tetragonal Ca5Au4Bi (P4/mmm)
functional: DFT (r2SCAN)
resistivity × MFP, worst axis: 28.9 ×10⁻¹⁶ Ω m²

monoclinic K3Sb2(NO3)2F7 (C2/m)
functional: DFT (r2SCAN)
DOS effective mass md* of the conduction band: 10 m0
effective conduction band density of states (300 K): 8.5e+20 cm⁻³
E_CB2 − E_CB1: 0.59 eV
hole eff. mass: 20 m0
density-of-states mass md* for holes: 13 m0
effective density of states for holes at T = 300 K: 1.2e+21 cm⁻³

Ti3W2O12 (Pbcn)
functional: DFT (r2SCAN)
occupation n_3d per Ti atom: 2.0
Ti 3d-band center vs. VBM (occupied states): -2.72 eV
occupation n_5d per W atom: 2.9
W 5d-band center vs. VBM (occupied states): -4.22 eV
occupation n_2p per O atom: 4.8
O 2p-band center vs. VBM (occupied states): -2.21 eV

monoclinic MoO2(NO3)2 (molybdenyl nitrate) (P2_1/c)
functional: r2SCAN+rVV10
frequency of the highest phonon mode: 1713 cm-1
highest Γ-point LO phonon wavenumber: 1713 cm-1

tetragonal TaRh2Zn (100) (I4/mmm), 8.1 Å film
functional: hybrid DFT (HSE06)
remark: doubtful: it includes the strain energy of another functional's geometry
specific surface energy: 2.54 J/m^2

LaCuAuGaGe (Imm2), 1 + 1 superlattice
functional: PET-MAD-S 1.6 (machine-learned potential)
formation energy from the elements: -0.62 eV atom⁻¹

RbPb2PuO6 (R3)
functional: DFT (r2SCAN)
magnitude of ms(Pu) with SOC: 1.11 μB

rhombohedral Cs2Pa3NpO12 (R-3m)
functional: DFT (r2SCAN)
average net Bader charge per Cs atom: 0.93 e
average net Bader charge per Pa atom: 3.00 e
average net Bader charge per Np atom: 2.97 e
average net Bader charge per O atom: -1.15 e

triclinic C6H12FeN8O8 (P-1)
functional: r2SCAN+rVV10 and r2SCAN
hole Fröhlich coupling constant: 2.95
hole-polaron binding energy Eb: 179 meV

YZn/AlGaN2 (10-10) stack
functional: r2SCAN with HSE06 band edges
remark: this method failed its lab check
φBn: 2.33 eV
φBp: 1.85 eV

orthorhombic Cu2ZnGeSe2S2 (Fmm2), n-type carriers
functional: r2SCAN + spin-orbit coupling
remark: The undoped crystal's own electrons and holes change the coefficient by 10 μV/K or more up to 10¹⁸ per cm³ at 600 K and up to 10¹⁹ at 900 K, and the second set's often at heavier doping and lower temperature too. Those values hang on the gap, and on giving electrons and holes the same relaxation time. r2SCAN usually makes a gap too narrow. HSE06 gives these bands a gap of 1.13 eV
peak τ-scaled power factor σS²/τ at 300 K under the constraint abs(S) ≥ 100 μV K⁻¹: 2.5 ×10¹⁰ W/(m K² s)
peak τ-scaled power factor σS²/τ at 600 K under the constraint abs(S) ≥ 100 μV K⁻¹: 12 ×10¹⁰ W/(m K² s)

Lu2Hf2O7 (C2/m), holes
functional: r2SCAN + spin-orbit coupling
thermopower at 600 K for a doping level of 1e+18 cm⁻³: 762 μV/K
thermopower at 600 K for a doping level of 1e+19 cm⁻³: 564 μV/K
thermopower at 600 K for a doping level of 1e+20 cm⁻³: 367 μV/K
thermopower at 600 K for a doping level of 1e+21 cm⁻³: 183 μV/K